Pb₂CdI₆ (P3̄1m, no. 162) / r2SCAN+rVV10 / magnetic moment: 0.00 μB per formula unit
C15 ZrZn2 (Fd-3m) / r²SCAN / magnetic moment: 1.10 μB per formula unit
SrZn₂P₂ (P3̄m1, no. 164) / PBE / magnetic moment: 0.00 μB per formula unit
MnTe (P63/mmc) / PBE (remark: not the ground state) / magnetic moment: 4.12 μB per formula unit
Zn₂VN₃ (Cmc2₁, no. 36) / r2SCAN+D4 / magnetic moment: 0.00 μB per formula unit
FeCo2Ni (C2/m) / PBEsol (remark: another spin order may be lower) / magnetic moment: 6.57 μB per formula unit
Cr₂CuAu (P4/mmm, no. 123) / PBE / magnetic moment: 0.00 μB per formula unit
RbMg₂PS (I4mm, no. 107) / r²SCAN / magnetic moment: 0.00 μB per formula unit
CsAu2Zn2 (I4/mmm) / r2SCAN+rVV10 / magnetic moment: 0.00 μB per formula unit
AgCuHgSnTe₄ (I4̄, no. 82) / r2SCAN+rVV10 / magnetic moment: 0.00 μB per formula unit
Mn₂Sn₃O₈ (C2/m, no. 12) / r2SCAN+U / magnetic moment: 0.00 μB per formula unit
FeB (Pnma) / PBEsol / magnetic moment: 1.11 μB per formula unit